With r2SCAN, we obtain for 119Sn Mössbauer spectroscopy of Fe1 Sc8 Sn2 [Immm, orthorhombic] a δIS (Sn, rel. to CaSnO3 or SnO2) of 1.56 mm/s, a tin quadrupole splitting Δ of 0.32 mm/s, a Sn-site Vzz of -3.75 ×10²¹ V/m² and an EFG asymmetry (Sn) of 0.31.
Calculations on 119Sn Mössbauer spectroscopy of Ge1 La1 Ni2 Sn1 [P4/nmm, tetragonal] with r2SCAN yield a δIS (Sn, rel. to CaSnO3 or SnO2) of 1.68 mm/s, a tin quadrupole splitting Δ of 1.27 mm/s, a Sn-site Vzz of -15.4 ×10²¹ V/m² and an EFG asymmetry (Sn) of 0.00.
Calculations on 119Sn Mössbauer spectroscopy of Hg1 Li2 Se4 Sn1 [I-42m, tetragonal] with r2SCAN+rVV10 yield a δIS (Sn, rel. to CaSnO3 or SnO2) of 1.54 mm/s, a tin quadrupole splitting Δ of 0.14 mm/s, a Sn-site Vzz of -1.68 ×10²¹ V/m² and an EFG asymmetry (Sn) of 0.00.
With r2SCAN+rVV10, we obtain for 119Sn Mössbauer spectroscopy of Ce1 Cs1 Se3 Sn1 [P2_1/m, monoclinic] a δIS (Sn, rel. to CaSnO3 or SnO2) of 2.87 mm/s, a tin quadrupole splitting Δ of 0.99 mm/s, a Sn-site Vzz of -11.9 ×10²¹ V/m² and an EFG asymmetry (Sn) of 0.15.